DFT results

| Crystal | Symmetry | Theory | Result | observed |
|---|---|---|---|---|
| AuPd6Ni | P4/mmm | r²SCAN | magnetization 0.28 T; spin polarization P at the Fermi energy -59 % | - |
| Th6Mn23-type Fe23Y6 | - | r²SCAN | magnetization 1.43 T; spin polarization P at the Fermi energy -9 % | saturation moment per atom = 1.3 μB |
| NpIn2I4Br2 | C2/m | r2SCAN+rVV10 | magnetization 0.098 T | - |
| ScCo4Sn4Ge2 | I-42m | r²SCAN | magnetization 0.067 T; spin polarization P at the Fermi energy 13 % | - |
| Zn5PtZr6 | Immm | r²SCAN | magnetization 0.034 T; spin polarization P at the Fermi energy 2 % | - |
| CrCaP2O7 | P-1 | r2SCAN+U | magnetization 0.35 T | - |
| MnRb2Po2S6 | P63/mcm | r2SCAN+rVV10 | magnetization 0.19 T | - |
| Fe5VHf4 | P4/mmm | r²SCAN | magnetization 0.19 T; spin polarization P at the Fermi energy 13 % | - |
| TiO | Cm | r2SCAN+U | magnetization 0.22 T; spin polarization P at the Fermi energy -9 % | - |
| Rh2Ni5Fe4 | P-1 | r²SCAN | magnetization 1.53 T; spin polarization P at the Fermi energy -57 % | - |
| Cr3Fr2Se6 | C2/m | r2SCAN+rVV10 | magnetization 0.31 T; spin polarization P at the Fermi energy 67 % | - |
| (CH3NH3)2KRuBr6 | P-3m1 | r2SCAN+rVV10 | magnetization 0.033 T | - |
| Ba2Sr6PdPt | Fm-3m | r²SCAN | magnetization 0.016 T; spin polarization P at the Fermi energy -28 % | - |
| VLiNa4Cl8 | Cmmm | r2SCAN+U | magnetization 0.070 T | - |
| VTa3Ca3N8 | R-3m | r²SCAN | magnetization 0.081 T; spin polarization P at the Fermi energy 55 % | - |
| NiCuCsCl6 | C2 | r2SCAN+U+rVV10 | magnetization 0.092 T | - |
| CrRb3Cl7 | P4/mbm | r2SCAN+U+rVV10 | magnetization 0.075 T; spin polarization P at the Fermi energy 92 % | - |
| Ba2YSnO6 | Fm-3m | r²SCAN | magnetization 0.075 T; spin polarization P at the Fermi energy -99 % | - |
| ZnCuLi2F8 | Cmmm | r²SCAN | magnetization 0.21 T; spin polarization P at the Fermi energy 26 % | - |
| Eu2SbH | P4/nmm | r²SCAN | magnetization 1.63 T; spin polarization P at the Fermi energy 100 % | - |
| VCu2Rb2Te4 | C222 | r2SCAN+rVV10 | magnetization 0.043 T; spin polarization P at the Fermi energy 100 % | - |
| Sc6AsO12 | R-3 | r²SCAN | magnetization 0.056 T; spin polarization P at the Fermi energy -98 % | - |
| Cu3RhNi4 | P2/c | r²SCAN | magnetization 0.41 T; spin polarization P at the Fermi energy -58 % | - |
| Zn2Ba6N | P21/c | r²SCAN | magnetization 0.030 T; spin polarization P at the Fermi energy -9 % | - |